Calculated properties

B1 Br3 Cl2 Sc4 (#12) | MACE-MPA-0 (machine-learned potential) | unit cell volume 460.4 Å³ | number of formula units Z 2
Mg23 Mo8 O48 Os1 (#1) | HSE06 | unit-cell volume 836.0 Å³ | number of atoms in the cell 80 | volume per atom 10.45 Å³
Pd1 S4 Zr1 (#10) | LDA | unit-cell volume (6 atoms) 112.1 Å³
AlB2-type vanadium diboride | revPBE | unit cell volume 23.98 Å³ | number of atoms in the cell 3 | volume per atom 7.993 Å³